DFT results

Task: estimate the r2SCAN+rVV10 result for amorphous Si64B36 at 2.259 g/cm³ (remark: a learned potential made the glass).
Answer: Young's modulus E 128.745 GPa, mean coordination number (MCN) 4.553, average bond length 2.132 Å, per-atom formation energy 0.316 eV atom⁻¹ and pressure (p) -3.169 GPa